## AgFeSnSe4 (Imma), +2% biaxial strain in the (001) plane, other dimensions held
PBEsol+DMFT results
Sommerfeld coefficient γ: 38.276 mJ/(mol K²)

## FeIr2Zn (P4/mmm), +1% biaxial strain in the (001) plane
PBEsol+DMFT results
Sommerfeld coefficient γ: 34.424 mJ/(mol K²)

## Ti2Rh (I4/mmm)
PBEsol+DMFT results
Sommerfeld coefficient γ: 3.690 mJ/(mol K²)
measured: Ti2Rh (phase not stated): Sommerfeld coefficient 4.74 mJ/(mol K²) (low-temperature specific heat)

## Ca2CrO4 (I4/mmm)
PBEsol+DMFT results
Sommerfeld coefficient γ: 37.212 mJ/(mol K²)

## CoNi6Pt5 (Immm)
PBEsol+DMFT results
Sommerfeld coefficient γ: 143.6 mJ/(mol K²)

## CoAgTe4 (P2/m)
PBEsol+DMFT results
Sommerfeld coefficient γ: 6.864 mJ/(mol K²)

## V2Mn3Al (Cmmm), +1.6% uniaxial strain along [100]
PBEsol+DMFT results
Sommerfeld coefficient γ: 47.760 mJ/(mol K²)

## AlFeGa4 (I4/mcm)
PBEsol+DMFT results
Sommerfeld coefficient γ: 14.892 mJ/(mol K²)

## Nb2GaC (R3m)
PBEsol+DMFT results
Sommerfeld coefficient γ: 4.508 mJ/(mol K²)

## W2CoNi (C2/m), (010) surface, 5.5 Å film
PBEsol+DMFT results
Sommerfeld coefficient γ: 18.212 mJ/(mol K²)

## CrHfN (P4/nmm)
PBEsol+DMFT results
Sommerfeld coefficient γ: 5.127 mJ/(mol K²)

## Al2CoNi2, (10-11) film, about 9 Å thick (on the ordered crystal's own axes)
PBEsol+DMFT results
Sommerfeld coefficient γ: 17.915 mJ/(mol K²)

## B4NbTa (P6/mmm)
PBEsol+DMFT results
Sommerfeld coefficient γ: 5.022 mJ/(mol K²)

## RuCo2CuAl4 (I4/mmm)
PBEsol+DMFT results
Sommerfeld coefficient γ: 8.200 mJ/(mol K²)

## CInTi2Y (P4/mmm)
PBEsol+DMFT results
Sommerfeld coefficient γ: 13.500 mJ/(mol K²)

## N3RuTa2 (P-62m)
PBEsol+DMFT results
Sommerfeld coefficient γ: 7.962 mJ/(mol K²)

## AlAuC2Nb4 (P-6m2)
PBEsol+DMFT results
Sommerfeld coefficient γ: 7.720 mJ/(mol K²)

## Co5Cu4 (I4/mmm)
PBEsol+DMFT results
Sommerfeld coefficient γ: 242.46 mJ/(mol K²)

## Ba3Ni2O6 (I4/mmm)
PBEsol+DMFT results
Sommerfeld coefficient γ: 63.27 mJ/(mol K²)

## Ba2CaO6Ru (I4/m)
PBEsol+DMFT results
remark: not the ground state
Sommerfeld coefficient γ: 52.84 mJ/(mol K²)

## C4TaV2W (C2/m)
PBEsol+DMFT results
Sommerfeld coefficient γ: 8.832 mJ/(mol K²)

## Cr3Fe5 (Cmmm)
PBEsol+DMFT results
Sommerfeld coefficient γ: 52.328 mJ/(mol K²)

## AgAu3Ti2 (P4mm), on the lattice of Sc2Au3Ag
PBEsol+DMFT results
Sommerfeld coefficient γ: 19.350 mJ/(mol K²)

## CoHf2Sn (P21/m)
PBEsol+DMFT results
Sommerfeld coefficient γ: 9.216 mJ/(mol K²)

## Mo3Nb4Ru (Pmmm)
PBEsol+DMFT results
Sommerfeld coefficient γ: 12.872 mJ/(mol K²)

## CuRuSr2Zn6 (C2/m)
PBEsol+DMFT results
Sommerfeld coefficient γ: 12.99 mJ/(mol K²)

## CaLa2Co2 (P2/m)
PBEsol+DMFT results
Sommerfeld coefficient γ: 13.680 mJ/(mol K²)

## CuTi2As3 (P-4m2)
PBEsol+DMFT results
Sommerfeld coefficient γ: 9.504 mJ/(mol K²)

## NiCuO6 (R-3)
PBEsol+DMFT results
Sommerfeld coefficient γ: 18.720 mJ/(mol K²)

## L12 AgPd3
PBEsol+DMFT results
Sommerfeld coefficient γ: 12.276 mJ/(mol K²)

## AlB2-type chromium diboride (CrB2), +2% biaxial strain in the (0001) plane, other dimensions held
PBEsol+DMFT results
Sommerfeld coefficient γ: 14.832 mJ/(mol K²)
measured: unstrained CrB2 (P6/mmm): Sommerfeld coefficient 13.59 mJ/(mol K²)

## Au4Nb (R-3m), (10-11)-oriented surface, 10.0 Å film
PBEsol+DMFT results
Sommerfeld coefficient γ: 4.950 mJ/(mol K²)